Within DFT (r2SCAN), Al4IrFeY2 in No. 38 is found to have an occupation n_4d per Y atom of 2.1, an EF-referenced center of mass of the occupied Y 4d partial DOS of -2.31 eV, an occupation n_3d per Fe atom of 6.8, an EF-referenced center of mass of the occupied Fe 3d partial DOS of -2.30 eV, an occupation n_5d per Ir atom of 8.2 and an EF-referenced center of mass of the occupied Ir 5d partial DOS of -3.07 eV.
melt-quenched amorphous Al–Si–O–N (29.5 at.% Al, 9.8 at.% Si, 54 at.% O and 6.7 at.% N) was studied in r²SCAN+rVV10 (remark: a learned potential made the glass), where its ρ equals 3.039 g cm⁻³, its Young's modulus equals 156.400 GPa, its mean cationic coordination number ⟨CN⟩ equals 4.427, its average nearest-neighbor bond length equals 1.786 Å and its per-atom formation energy equals -2.910 eV/atom.
Within DFT (r2SCAN), a F–Al defect pair (F_i–Al_Si) in alpha-quartz SiO2 in No. 154 (remark: Al_Si–F_i(0) can rearrange into a lower defect; Al_Si–F_i can rearrange into a lower defect) is found to have an ε(+1/0) − Ev of -0.19 eV and an acceptor ionization energy (0/-1) of 1.37 eV.
Within DFT (r2SCAN), Pt2SrO4 in No. 88 is found to have a ρλ along the worst axis of 26.5 ×10⁻¹⁶ Ω m².
A substitutional O impurity at the C site (O_C) (next to 3 Ti and 3 V) in V3Ti5C2N2 in No. 8 (1/4 substitution) was studied in DFT (PBEsol), where its ΔE_sub equals -2.90 eV.
Within r²SCAN + spin-orbit coupling, Ca2Zn2P3 in C2/m (remark: The undoped crystal's own electrons and holes change the coefficient by 10 μV/K or more up to 10¹⁸ per cm³ at 600 K and up to 10¹⁹ at 900 K, and the second set's often at heavier doping and lower temperature too. Those values hang on the gap, and on giving electrons and holes the same relaxation time. r2SCAN usually makes a gap too narrow. HSE06 gives these bands a gap of 0.98 eV) is found to have an undoped conductivity σ divided by scattering time τ at 300 K of 3.9e-05 ×10¹⁸ per Ω m s, an undoped conductivity σ divided by scattering time τ at 600 K of 0.030 ×10¹⁸ per Ω m s and an undoped conductivity σ divided by scattering time τ at 900 K of 0.32 ×10¹⁸ per Ω m s.
ZnCu2SiSe3S in No. 8 was studied in DFT (r2SCAN), where its copper phonon band centre equals 122 cm^-1, its zinc phonon band centre equals 137 cm^-1, its silicon phonon band centre equals 353 cm^-1, its selenium phonon band centre equals 165 cm^-1 and its sulfur phonon band centre equals 279 cm^-1.
Within r²SCAN+rVV10, melt-quenched amorphous Si28.6Mg7.1O64.3 (remark: a learned potential made the glass) is found to have a specific heat capacity in the harmonic approximation at 500 K of 0.988 J/(g K) and a specific heat capacity in the harmonic approximation at 600 K of 1.05 J/(g K).
Within DFT (r2SCAN), AlGaFe3 in No. 166 is found to have a ratio of absorption cross-section to particle volume for a small sphere suspended in water at wavelengths of 400 to 700 nm of 17 μm²/μm³ and a ratio of absorption cross-section to particle volume for a small sphere suspended in water at wavelengths of 700 to 1350 nm of 4.7 μm²/μm³.
Within DFT (r2SCAN), Mo4Sr3O12 in No. 229 is found to have a max. atomic moment of 0.72 Bohr magnetons, a volume magnetization μ0M of 0.00 T, an absolute value of the spin polarization at EF of 21 % and a lowest energy among non-FM spin configurations, referenced to FM of 12 meV per magnetic atom.
Within r²SCAN with HSE06 band edges, P on the Al site (P_Al) in AlIn3P4 in No. 215 (in the growth limit that most favours this defect) is found to have a formation energy ΔEf with the Fermi level at the center of the bandgap of 1.78 eV.
Within r²SCAN+rVV10, La2SrAs2 in No. 127 is found to have an electronic DOS at the Fermi energy of 0.37 per eV per atom.